Simulation summary

compound & symmetry & case & functional & result \\
\hline
SrZn$_{3}$ & R$\bar{3}$m & - & PBEsol & mean atomic volume 21.9 Å³ per atom \\
AuNiSe$_{2}$ & P6$_{3}$/mmc & - & HSE06 & computed energy gap 0.00 eV \\
ZnTe & F-43m & Sb on Te's site & HSE06 & (0/-) thermodynamic transition level above the valence band edge 0.48 eV; (0/-) thermodynamic transition level below the conduction band edge 1.84 eV \\
AuMg$_{3}$Rh$_{2}$Y$_{3}$ & P$\bar{6}$2m & - & r²SCAN & DOS at the Fermi level (SOC included) 0.58 per eV per atom \\